Simulation summary

When Li2CaBeN2 (P-42_1m) is calculated with DFT-r2SCAN, the total magnetic moment per formula unit is 0.00 μB. When Y16Al15SiO48 (P-1) is calculated with r2SCAN0, the magnetic moment is 0.00 μB/formula unit. We ran vdW-DF-cx on Sc2SeSI2 (Pmm2) and found that its net magnetic moment is 0.00 μB/formula unit. When KAg2NbSe4 (Ama2) is calculated with r2SCAN+rVV10, the total magnetic moment per formula unit is 0.00 μB. When Co4O(PO4)2Cl (P-1) is calculated with r2SCAN+U, the net magnetic moment is 2.00 μB/formula unit. We ran DFT-PBEsol on Co6PdGaN2 (P4/mmm) (remark: another spin order may be lower) and found that its total magnetic moment is 6.75 μB/formula unit. When CaSi6N8 (Imm2) is calculated with DFT-r2SCAN, the net magnetic moment is 0.00 μB/formula unit. We ran rSCAN on MnPt2Ga (Fm-3m) (remark: another spin order may be lower) and found that its total magnetic moment is 4.36 μB/formula unit. When BaSr3O4 (R-3) is calculated with DFT-r2SCAN, the magnetic moment per formula unit is 0.00 μB. We ran DFT-r2SCAN on GeW2O6 (P2_1/c) and found that its magnetic moment is 0.00 μB/formula unit. We ran r2SCAN+U on WMo31O48 (R3) and found that its net moment per formula unit is 0.00 μB. When tricalcium tellurate (Ia-3) is calculated with DFT-r2SCAN, the total magnetic moment is 0.00 μB/formula unit. We ran DFT-PBEsol on Ir2Co5Ni (C2/m) (remark: another spin order may be lower) and found that its net moment m per formula unit is 8.82 μ_B. When Tl3B3S10 (P-1) is calculated with DFT-r2SCAN, the net magnetic moment is 0.00 μB per formula unit. We ran DFT-r2SCAN on Au2GeMoO6 (P4/nmm) and found that its magnetic moment is 0.00 μB per formula unit. When Mg16Co15PtGe16 (I-42m) is calculated with DFT-r2SCAN, the net moment is 0.09 μB/formula unit. We ran DFT-r2SCAN on aluminum thallium sulfate (R-3m) and found that its total magnetic moment is 0.00 μB/formula unit. We ran revTPSS on BiMn2O5 (Pbam) (remark: in its own antiferromagnetic order) and found that its net magnetic moment is 0.00 μB per formula unit. When ScNbO3(TeO3) (P3) is calculated with DFT-HSE06, the magnetic moment is 0.00 μB per formula unit. We ran r2SCAN+rVV10 on Rh3SbTe5 (P63/mmc) and found that its total magnetic moment per formula unit is 0.00 μB. We ran DFT-PBEsol on FeV3P4 (Pm) (remark: another spin order may be lower) and found that its net magnetic moment is 0.61 μB per formula unit. When lithium metaphosphate (Ama2) is calculated with r2SCAN+rVV10, the magnetic moment is 0.00 μB per formula unit. When Y3NiGa5 (P-62m) is calculated with DFT-r2SCAN, the magnetic moment is 0.00 μB/formula unit. When CoNiAl2 (Fm-3m) is calculated with DFT-PBE, the net magnetic moment is 0.83 μB per formula unit. When EuLiSF (P4/nmm) is calculated with PBEsol+SOC (remark: another spin order may be lower), the magnetic moment is 6.96 μB per formula unit. When TaRhAuMn (I-4m2) is calculated with DFT (LDA), the total magnetic moment is 0.00 μB per formula unit. When zirconium(IV) sulfide (Pnnm) is calculated with DFT-PBE, the magnetic moment is 0.00 μB/formula unit. We ran DFT-r2SCAN on RbPbBiF6 (P-6) and found that its total spin moment per formula unit is 0.00 μB. We ran HSEsol on Cs12Pb11MgBr24Cl12 (C2/m) and found that its magnetic moment per formula unit is 0.00 μB. When caesium hexafluoroosmate(V) (R-3m) is calculated with RS-DDH (remark: other calculations of this phase find no net moment), the magnetic moment is 3.00 μB per formula unit. When bismuth telluride bromide (Pmmn) is calculated with r2SCAN+rVV10, the total spin moment is 0.00 μB/formula unit. When K2Pd3S4 (Fmmm) is calculated with DFT-HSE06, the total spin moment is 0.00 μB/formula unit.